Compound; Space group; System; Functional; Remark; Result; experiment
Zr₂InN; P6₃/mmc, no. 194; under biaxial strain of -0.75% in the (0001) plane; r2SCAN+SOC; -; volume 17.3 A^3/atom; -
Cs₂TeS₄; C2/m, no. 12; -; r2SCAN+rVV10; -; E(VB) − E(VB−1) 0.37 eV; -
LaNbSi3; P63/mmc; -; r2SCAN; -; density of states at the Fermi level 0.51 per eV per atom; -
Sr₂NiPt₃Sb₄; P4̄m2, no. 115; -; r2SCAN; -; "shortest Ni–Sb bond length 2.66 Å; shortest Pt–Sb bond length 2.66 Å; shortest Sr–Ni bond length 3.44 Å"; -
Sr₃AuN; Pm3̄m, no. 221; -; r2SCAN+rVV10; -; "optical dielectric constant (real part, 633 nm) 0.84; ε2 at 633 nm 3.6"; -
La₃Rh₂Ga₄; C2/m, no. 12; -; r2SCAN; -; "Rh-site Vzz 4.86 ×10²¹ V/m²; ηQ(Rh) 0.68"; -
amorphous (Al₂O₃)₀.₆₁₃(ZrO₂)₀.₂₉(SiO₂)₀.₀₉₇; -; -; r2SCAN+rVV10; "a learned potential made the glass; this method failed its lab check; its conductivities tend to be low"; "harmonic Allen-Feldman heat conductivity at 300 K 1.26 W/mK; thermal diffusivity D at T = 300 K 0.520 mm²/s"; -
BaAg3Si2; C2/m; -; r2SCAN; -; ρλ figure of merit along the worst transport axis 25.9 ×10⁻¹⁶ Ω m²; -
Sr2Ag2ZrSe4S; Cm; -; PBEsol; -; volume 24.0 A^3/atom; -
Heusler ScPt₂Al; -; -; r2SCAN; -; volume 16.0 A^3/atom; -
Li3SbO4; P2/c; C on O's site, site 4g at 0.28 0.4 0.51; r2SCAN with HSE06 band edges; further charges may be stable; "(-/0) thermodynamic transition level above the valence band edge 3.05 eV; (-/0) thermodynamic transition level below the conduction band edge 2.09 eV; (2-/-) thermodynamic transition level above the valence band edge 4.25 eV; (2-/-) thermodynamic transition level below the conduction band edge 0.89 eV"; -
hexagonal Y₂O₂S; P3̄m1, no. 164; N(O), at the allowed chemical potentials that minimize its formation energy; r2SCAN with HSE06 band edges; further charges may be stable; "defect formation energy ΔHD,q (q = 0, EF = EV) 1.61 eV; defect formation energy ΔHD,q (q = -1, EF = EV) 2.77 eV"; -
Ta₄NbVN₆; P6̄, no. 174; -; PBEsol+DMFT; -; "largest screened d-shell local moment in the paramagnetic phase 0.134 Bohr magnetons; largest instantaneous d-shell moment m_inst 1.691 Bohr magnetons"; -
MnS₂; Pmn2₁, no. 31; -; r2SCAN+rVV10; -; formation enthalpy -0.80 eV per atom; MnS2 (hauserite, Pa-3): formation enthalpy -223.8 kJ/mol, or -0.7732 eV/atom (298.15 K)
TiMnRuSb; F4̄3m, no. 216; -; r2SCAN; -; "ν of the strongest IR band 229 cm⁻¹; integrated IR intensity (strongest peak) 3562 km/mol; total infrared absorption intensity 5498 km/mol; highest longitudinal-optic (LO) polar mode frequency 336 cm⁻¹"; -
HfTiPd₄Al₂; P6̄m2, no. 187; (112̄0) face, 10.6 Å thick; HSE06; -; density of states within about 0.2 eV of the Fermi energy 0.480 states/eV per atom; -